Q: What does r2SCAN+rVV10 give for Au1 Te5 Th1 (Cmcm)?
A: The total magnetic moment per atom is 0.00 μB per atom.

Q: What does GW (G₀W₀@PBE) give for NaCl-type BaSe (-1.5% uniaxial strain along [110], other dimensions held)?
A: The calculated bandgap energy is 3.03 eV.
Experimentally, unstrained BaSe (Fm-3m) has a band gap of 3.7 eV.

Task: estimate the PBEsol result for MoP (P-6m2) (at 2 GPa).
Answer: near-Fermi-level density of states (DOS, window half-width ≈ 0.2 eV) 0.377 states/eV per atom, average vF 6.381 10⁵ m/s, orientationally averaged unscreened plasma frequency 5.599 eV, Drude plasma frequency for light polarized in the basal plane 5.297 eV, bare c-axis plasma frequency ωp,c 6.158 eV and (ρλ)_avg over directions 11.00 10⁻¹⁶ Ω m²

Q: What does r2SCAN give for C2 Cr1 V2 (Cmcm)?
A: The crystallographic density Dx is 6.28 g/cm^3, the energy relative to competing phases is 86 meV per atom, the E_coh is 6.01 eV atom⁻¹ and the density of states at the Fermi energy is 0.55 per eV per atom.